Computed values

r²SCAN gives Hf2In3Ti3 (Immm) a V_zz(Hf) of -2.86 ×10²¹ V/m², a quadrupole asymmetry parameter for hafnium of 0.56, a modulus of the hafnium nuclear quadrupole coupling e²Qq/h of 233 MHz and a Hf NQR frequency ν_NQR (highest line) of 48.3 MHz.